Computed values

r2SCAN meta-GGA gives monoclinic VNi4P16 (C2/c, No. 15) a ρλ figure of merit along the worst transport axis of 73.7 ×10⁻¹⁶ Ω m².
r2SCAN meta-GGA gives hexagonal Y3RuGa3Si2 (P-62m, No. 189) a ρλ figure of merit along the worst transport axis of 34.9 ×10⁻¹⁶ Ω m².
r2SCAN meta-GGA gives EuRh2P2 (I4/mmm) a ρλ figure of merit along the worst transport axis of 21.7 ×10⁻¹⁶ Ω m².
r2SCAN meta-GGA predicts that hexagonal Mo2Mn3Si (P63/mmc, No. 194) has a ρλ figure of merit along the worst transport axis of 28.4 ×10⁻¹⁶ Ω m².
r2SCAN meta-GGA gives orthorhombic ScNiB2 (Pnma, No. 62) a ρλ figure of merit along the worst transport axis of 21.8 ×10⁻¹⁶ Ω m².
r2SCAN meta-GGA gives Sc5SeS5 (C2/m) a ρλ figure of merit along the worst transport axis of 27.2 ×10⁻¹⁶ Ω m².
r2SCAN meta-GGA gives orthorhombic BaCaGa3 (Cmcm, No. 63) a ρλ figure of merit along the worst transport axis of 45.6 ×10⁻¹⁶ Ω m².
r2SCAN meta-GGA predicts that orthorhombic PuRuSi (Pnma, No. 62) has a ρλ figure of merit along the worst transport axis of 95.3 ×10⁻¹⁶ Ω m².
r2SCAN meta-GGA gives TiPt5Sb (P4/mmm) a ρλ figure of merit along the worst transport axis of 16.3 ×10⁻¹⁶ Ω m².
r2SCAN meta-GGA gives rhombohedral Y2Rh3Ga (R-3m, No. 166) a ρλ figure of merit along the worst transport axis of 20.2 ×10⁻¹⁶ Ω m².
r2SCAN meta-GGA predicts that monoclinic ZrFeAl2 (P21/m, No. 11) has a ρλ figure of merit along the worst transport axis of 70.6 ×10⁻¹⁶ Ω m².
r2SCAN meta-GGA gives hexagonal NiAuS2 (P63/mmc, No. 194) a ρλ figure of merit along the worst transport axis of 236 ×10⁻¹⁶ Ω m².
r2SCAN meta-GGA predicts that tetragonal La9Ru4In5 (I4/mmm, No. 139) has a ρλ figure of merit along the worst transport axis of 31.0 ×10⁻¹⁶ Ω m².
r2SCAN meta-GGA predicts that tetragonal Ni2PtZn4 (I4/mmm, No. 139) has a ρλ figure of merit along the worst transport axis of 21.1 ×10⁻¹⁶ Ω m².
r2SCAN meta-GGA predicts that orthorhombic Yb2Co3Ga9 (Cmcm, No. 63) has a ρλ figure of merit along the worst transport axis of 33.6 ×10⁻¹⁶ Ω m².
r2SCAN+rVV10 predicts that monoclinic CrV2Te6 (C2/m, No. 12) has a ρλ figure of merit along the worst transport axis of 63.7 ×10⁻¹⁶ Ω m² and a degree of transport spin polarisation of -41 %.